DFT results

According to r2SCAN, Zr2TiNiPd3As4 (space group Pm) has an energy above hull of 26 meV/atom, a cohesive energy of 4.90 eV/atom, a states at Fermi level of 0.13 per eV per atom, an unenhanced Sommerfeld coefficient of 3.5 mJ/(mol K²) and a density of 8.01 g/cm³. At the r2SCAN level, PtNi₄Fe (space group No. 12) shows an energy above hull of 19 meV/atom, a cohesive energy of 4.97 eV/atom, a states at Fermi level of 0.59 per eV per atom, an unenhanced Sommerfeld coefficient of 8.28 mJ/(mol K²), a density of 11.55 g/cm³ and a formation energy with spin-orbit coupling of -0.141 eV/atom. According to r2SCAN, CeIr2 (space group Fd-3m) has an energy above hull of 0.0 meV/atom, a cohesive energy of 6.90 eV/atom, an unenhanced Sommerfeld coefficient of 9.57 mJ/(mol K²) and a density of 15.97 g/cm³. Experiment gives CeIr2 (Fd-3m) a Sommerfeld coefficient of 24 mJ/(mol K²) (MgCu2 type). According to r2SCAN, FeNiGaAl (space group Pmmm) has an energy above hull of 61 meV/atom, a cohesive energy of 4.28 eV/atom, a states at Fermi level of 0.31 per eV per atom, an unenhanced Sommerfeld coefficient of 2.96 mJ/(mol K²) and a density of 7.27 g/cm³. At the r²SCAN+rVV10 level, Y₂GeSe (space group No. 141) shows an energy above hull of 0.0 meV/atom, a cohesive energy of 5.53 eV/atom, a states at Fermi level of 0.12 per eV per atom, an unenhanced Sommerfeld coefficient of 1.12 mJ/(mol K²) and a density of 5.56 g/cm³. At the r2SCAN level, Sn₄Zn₃PdBa₂ (space group No. 115) shows an energy above hull of 51 meV/atom, a cohesive energy of 3.08 eV/atom, a states at Fermi level of 0.41 per eV per atom, an unenhanced Sommerfeld coefficient of 9.6 mJ/(mol K²), a density of 6.90 g/cm³ and a formation energy with spin-orbit coupling of -0.516 eV/atom. At the r2SCAN level, CuYSi (space group No. 109) shows an energy above hull of 32 meV/atom, a cohesive energy of 4.93 eV/atom, a states at Fermi level of 0.58 per eV per atom, an unenhanced Sommerfeld coefficient of 4.14 mJ/(mol K²) and a density of 5.33 g/cm³. According to r2SCAN, Zn₅Au₃ (space group No. 12) has an energy above hull of 23 meV/atom, a cohesive energy of 2.39 eV/atom, a states at Fermi level of 0.14 per eV per atom, an unenhanced Sommerfeld coefficient of 2.72 mJ/(mol K²), a density of 12.04 g/cm³ and a formation energy with spin-orbit coupling of -0.195 eV/atom. At the r2SCAN level, GaZnCu₂ (space group No. 225) shows an energy above hull of 39 meV/atom, a cohesive energy of 3.11 eV/atom, a states at Fermi level of 0.18 per eV per atom, an unenhanced Sommerfeld coefficient of 1.68 mJ/(mol K²) and a density of 8.55 g/cm³. At the r2SCAN level, Co₆Nb₅Ta₂ (space group No. 166) shows an energy above hull of 39 meV/atom, a cohesive energy of 5.98 eV/atom, a states at Fermi level of 0.92 per eV per atom, an unenhanced Sommerfeld coefficient of 28.2 mJ/(mol K²), a density of 10.54 g/cm³ and a formation energy with spin-orbit coupling of -0.108 eV/atom. According to r2SCAN, ZnMgSr (space group No. 14) has an energy above hull of 25 meV/atom, a cohesive energy of 1.81 eV/atom, a states at Fermi level of 0.64 per eV per atom, an unenhanced Sommerfeld coefficient of 4.53 mJ/(mol K²) and a density of 3.51 g/cm³. According to r²SCAN+U, V₃Cu₂Ca₃O₁₂ (space group No. 142) has an energy above hull of 16 meV/atom, a states at Fermi level of 0.23 per eV per atom, an unenhanced Sommerfeld coefficient of 10.6 mJ/(mol K²) and a density of 4.10 g/cm³. According to r2SCAN, GaNb₂B (space group No. 194) has an energy above hull of 110 meV/atom, a cohesive energy of 6.01 eV/atom, a states at Fermi level of 0.24 per eV per atom, an unenhanced Sommerfeld coefficient of 2.24 mJ/(mol K²) and a density of 7.31 g/cm³. At the r²SCAN+rVV10 level, Au₂PtSb₆ (space group No. 162) shows an energy above hull of 112 meV/atom, a cohesive energy of 3.49 eV/atom, a states at Fermi level of 0.39 per eV per atom, an unenhanced Sommerfeld coefficient of 8.28 mJ/(mol K²), a density of 9.58 g/cm³ and a formation energy with spin-orbit coupling of -0.102 eV/atom. At the r2SCAN level, PdNiSc₂ (space group No. 225) shows an energy above hull of 20 meV/atom, a cohesive energy of 4.87 eV/atom, a states at Fermi level of 0.62 per eV per atom, an unenhanced Sommerfeld coefficient of 5.88 mJ/(mol K²) and a density of 6.30 g/cm³. According to r2SCAN, Fe₅La₂B₄ (space group No. 12) has an energy above hull of 98 meV/atom, a cohesive energy of 5.27 eV/atom, a states at Fermi level of 0.46 per eV per atom, an unenhanced Sommerfeld coefficient of 11.9 mJ/(mol K²) and a density of 6.80 g/cm³.